Calculations on ScMn4AlO7 [P63/mmc] with DFT-r2SCAN yield a magnetic moment of 0.00 μB per formula unit. With DFT-r2SCAN, we obtain for Li7B2 [P-6m2] a total spin moment per formula unit of 0.00 μB. Calculations on Sr3Mn2Cu2As4 [Immm] with DFT-r2SCAN yield a total spin moment per formula unit of 0.00 μB. With DFT-r2SCAN, we obtain for Sr2NiWO6 [P21/c] a net moment per formula unit of 0.00 μB. With WC, we obtain for Li2CoMnO4 [I-4m2] (remark: another spin order may be lower) a magnetic moment per formula unit of 4.04 μB. With DFT-r2SCAN, we obtain for ThPd6Sn [Fm-3m] a total magnetic moment of 0.00 μB/formula unit. With r2SCAN+rVV10, we obtain for Tl2Pt3SeS3 [P-1] a magnetic moment of 0.00 μB per formula unit. With DFT-r2SCAN, we obtain for MgCd2ZnAs4 [P21] a magnetic moment of 0.00 μB/formula unit. With PBE+U, we obtain for V2OF5 [P32] (remark: another spin order may be lower) a magnetic moment of 3.00 μB/formula unit. Calculations on CuTlC2O6 [R-3] with LDA+U yield a total magnetic moment of 0.36 μB per formula unit. With r2SCAN+rVV10, we obtain for TmAuTe2 [P-3m1] (remark: 4f moments left out) a net moment m per formula unit of 0.00 Bohr magnetons. Calculations on ScOsB2 [Pnma] with DFT-r2SCAN yield a total spin moment of 0.00 μB/formula unit. With DFT-r2SCAN, we obtain for LaYGe2 [Pmc21] a magnetic moment per formula unit of 0.25 μB. Calculations on Zr48IrSi15 [P1] with DFT-r2SCAN yield a net magnetic moment of 0.00 μB per formula unit. With r2SCAN+rVV10, we obtain for SrNi4Sn2 [I4/mcm] a net moment per formula unit of 0.00 μB. With DFT-r2SCAN, we obtain for Li3YSb2 [P-3m1] a magnetic moment per formula unit of 0.00 μB. Calculations on Fe2Ga [Cmmm] with WC yield a net moment per formula unit of 0.00 μB. Calculations on Ga8C [C2] with DFT-r2SCAN yield a magnetic moment per formula unit of 0.00 μB. Calculations on NaCeP2Se6 [P21/c] with DFT-PBE yield a total spin moment of 1.0 μB per formula unit. Calculations on GdO2 [C2/m] with LDA+U+SOC (remark: other calculations of this phase find no net moment) yield a net moment per formula unit of 6.95 μB. With HSE06+D3, we obtain for Nd2SeS2 [Pnma] (remark: 4f moments left out) a magnetic moment of 0.00 μB per formula unit. With r2SCAN+rVV10, we obtain for Tl2Pu2Cl7 [Cmmm] a magnetic moment of 11.0 μB/formula unit. With DFT-PBEsol, we obtain for Ti3ZnC2 MAX phase a magnetic moment of 0.00 μB/formula unit. Calculations on Ag2WTcO6 [P21/c] with r2SCAN+U yield a magnetic moment per formula unit of 0.00 μB.